We ran r2SCAN on ScMg2 (P6/mmm) and found that its electronic DOS at the Fermi energy is 0.86 per eV per atom.
When Hf2GaGe3 (Amm2) is calculated with r2SCAN, the electronic DOS at the Fermi energy is 0.23 per eV per atom.